DFT results

## švenekite (CaH4As2O8)
HSE06 results
calculated least direct gap: 6.17 eV